Task: estimate the PET-OMat-S (machine-learned potential) result for AgAuCdSiS₄ (I4̄, no. 82).
Answer: maximum zone-centre phonon frequency ω_max of the modelled cell 471.4 cm⁻¹

Q: What does r2SCAN meta-GGA give for InAsO₄ (Cmcm, no. 63)?
A: The band gap pressure coefficient is 49.7 meV/GPa, the theoretical derivative of the band gap with respect to ln V is -3.74 eV, the theoretical slope of the minimum direct gap vs. ln(V/V0) is -3.42 eV and the bulk modulus is 75.2 GPa.

Q: What does r2SCAN meta-GGA give for PrCrO₄Cl (C2/m, no. 12)?
A: The mean atomic volume is 17.8 A^3/atom.

Q: What does r2SCAN meta-GGA give for TiVGeC (P6₃mc, no. 186)?
A: The Fermi-level DOS projected onto Ti 3d orbitals (per eV per Ti atom) is 0.52, the Fermi-level DOS projected onto V 3d orbitals (per eV per V atom) is 0.88, the Fermi-level DOS projected onto Ge 4s orbitals (per eV per Ge atom) is 0.019, the Fermi-level DOS projected onto Ge 4p orbitals (per eV per Ge atom) is 0.19 and the Fermi-level DOS projected onto C 2p orbitals (per eV per C atom) is 0.055.

Task: estimate the r2SCAN+rVV10 result for a ZrW₂(111)/HgCdTe₂(001) [zincblende (100)] junction.
Answer: shortest distance across the interface 2.71 Å and dipole-induced potential shift at the interface -0.75 eV

Q: What does r2SCAN+U and HSE06 give for CaYMo2O8 (I-4)?
A: The elastic tensor component C16 is 28.8 GPa.

Task: estimate the r2SCAN meta-GGA result for Sc₄AsTe₃ (Cmmm, no. 65).
Answer: plasma frequency along the a axis 2.5 eV, ħω_p,b 3.0 eV and plasma frequency ωp along c 3.3 eV

Q: What does r2SCAN meta-GGA give for Ba2Sr2Cu3CoO12 (Pm)?
A: The 5p orbital population per Ba atom (occupied states) is 5.9, the band center ε_5p − EF of occupied Ba states is -9.78 eV, the 3d orbital population per Cu atom (occupied states) is 9.0, the band center ε_3d − EF of occupied Cu states is -3.26 eV, the 3d orbital population per Co atom (occupied states) is 6.8 and the band center ε_3d − EF of occupied Co states is -4.50 eV.

Q: What does r2SCAN meta-GGA give for LT-TiPtGe (at 6 GPa)?
A: The frequency of the lowest Γ-point optical mode (negative values denote imaginary frequencies) is 209.9 cm⁻¹, the direction-averaged lattice contribution to the thermal conductivity at 300 K is 33.64 W/(m K) and the lattice thermal conductivity (κxx + κyy + κzz)/3 at 300 K with one isotope per element is 34.74 W/(m K).

Q: What does r2SCAN+U give for Li₅Ni₄AlO₁₀ (P1, no. 1)?
A: The effective hole mass along a direction 13° from the a axis is 1.2 mₑ and the effective mass of holes at 13° to the b-axis is 3.5 mₑ.

Q: What does r2SCAN meta-GGA give for Sr₂ZnWO₆ (P2₁/c, no. 14) (at 600 K)?
A: The upper cut-off frequency enclosing 50% of the integrated spectral thermal conductivity κ(ω) for 100 nm grains is 75 cm⁻¹ and the upper cut-off frequency enclosing 90% of the integrated spectral thermal conductivity κ(ω) for 100 nm grains is 415 cm⁻¹.

Task: estimate the r2SCAN+rVV10 with HSE06 band edges result for O on Bi's site in CaAgBi (P63mc) (remark: further charges may be stable).
Answer: acceptor ionization energy (0/1-) 0.00 eV, (0/1-) CTL below the CBM 0.12 eV, (1-/3-) CTL above the VBM 0.05 eV and (1-/3-) CTL below the CBM 0.07 eV